According to PBEsol, Mg2AuGaSe4 (I-42m) (at p = 6 GPa) (remark: without LO-TO splitting) has a highest zone-center phonon of 330 cm-1.

At the r2SCAN level, Ti2VSi3 (Amm2) (-0.8% biaxial strain in the (100) plane) (remark: without LO-TO splitting) shows a highest zone-center phonon of 419 cm-1.

At the PBEsol level, Be4ZnS5 (R3m) (remark: without LO-TO splitting) shows a highest zone-center phonon of 647 cm-1.

At the HSE06 level, ZnPbHg2SeTe3 (Pmm2) (with the lattice vectors of ZnCdHg2SeTe3) (remark: without LO-TO splitting) shows a highest zone-center phonon of 195 cm-1.